tetragonal Sc4GeTe4 (P41, No. 76), temperature: 300
functional: r2SCAN+rVV10
remark: without scattering by electrons; metallic, and in good metals electrons carry most of the heat; the lattice part leaves out scattering by electrons, so may be too high
phonon thermal conductivity κ_ph in the direction where it is highest, from the Boltzmann equation with r2SCAN at 300 K: 4.45 W/mK
mean κ_lat at 300 K with no phonon–isotope scattering (r2SCAN phonon BTE): 4.24 W/mK
κ_ph,a (300 K, r2SCAN BTE): 4.05 W/mK
lattice thermal cond. κ_latt ∥ b (T = 300 K, r2SCAN, Boltzmann eq.): 4.05 W/mK
κ_L,c(300 K) from DFT (r2SCAN) + phonon BTE: 4.45 W/mK

CaIn10O16 (R3m)
functional: r²SCAN
phonon thermal conductivity κ_ph in the direction where it is highest, from the Boltzmann equation with r2SCAN at 300 K: 5.86 W/mK

rhombohedral Ra4ZrO6 (R-3c, No. 167)
functional: r²SCAN
phonon thermal conductivity κ_ph in the direction where it is highest, from the Boltzmann equation with r2SCAN at 300 K: 2.15 W/mK

rhombohedral GaGeCN (R3m, No. 160), temperature: 300
functional: r²SCAN
phonon thermal conductivity κ_ph in the direction where it is highest, from the Boltzmann equation with r2SCAN at 300 K: 158.29 W/mK
mean κ_lat at 300 K with no phonon–isotope scattering (r2SCAN phonon BTE): 230.46 W/mK
Γ_4ph/Γ_total of heat-carrying phonons at 300 K (r2SCAN, BTE): 3.0 %
cutoff MFP giving half of the total lattice thermal conductivity at 300 K by the BTE with the r2SCAN meta-GGA: 255.5 nm
κ_ph,a (300 K, r2SCAN BTE): 158.29 W/mK
lattice thermal cond. κ_latt ∥ b (T = 300 K, r2SCAN, Boltzmann eq.): 158.29 W/mK

Ba4ZrO6 (R-3c)
functional: r²SCAN
phonon thermal conductivity κ_ph in the direction where it is highest, from the Boltzmann equation with r2SCAN at 300 K: 2.69 W/mK

tetragonal Th2N2Te (I4/mmm, No. 139)
functional: r²SCAN
phonon thermal conductivity κ_ph in the direction where it is highest, from the Boltzmann equation with r2SCAN at 300 K: 14.46 W/mK

trigonal GaGeO3 (P-31m, No. 162)
functional: r²SCAN
phonon thermal conductivity κ_ph in the direction where it is highest, from the Boltzmann equation with r2SCAN at 300 K: 30.03 W/mK

trigonal LuTiSbO6 (P312, No. 149)
functional: r²SCAN
phonon thermal conductivity κ_ph in the direction where it is highest, from the Boltzmann equation with r2SCAN at 300 K: 9.09 W/mK